Simulation summary

Compound & Space group & Theory & Volume of the unit cell (hexagonal axes) [Å³] & Number of atoms in the cell \\
\hline
rhombohedral Ba$_{3}$BeO$_{4}$ & R-3c & r2SCAN meta-GGA & 843.4 & 48 \\